Calculated properties

When CsFeMo2O8 [P-3m1] is calculated with r2SCAN (remark: other calculations of this phase find no net moment), the magnetic moment is 5.00 μB per formula unit. We ran PBEsol on CoPtCu [Imm2] (remark: another spin order may be lower) and found that its total magnetic moment is 2.17 μB per formula unit. When karelianite (vanadium(III) oxide) is calculated with r2SCAN+rVV10, the total magnetic moment is 0.00 μB/formula unit. We ran r2SCAN+rVV10 on the sodium gallium iridium oxide NaGaIrO5 [C2/c] and found that its magnetic moment per formula unit is 0.00 μB. When PtBe3Al2 intermetallic [R3m] is calculated with r2SCAN, the magnetic moment per formula unit is 0.00 μB. When uranium(VI) oxide [Fm-3m] is calculated with r2SCAN, the net magnetic moment is 0.00 μB per formula unit. When the barium nickel arsenide Ba3Ni3As4 [P-62m] is calculated with r2SCAN, the net magnetic moment is 0.00 μB per formula unit. When the bismuth gallium oxide BiGaO3 [R3c] is calculated with r2SCAN+rVV10, the magnetic moment per formula unit is 0.00 μB.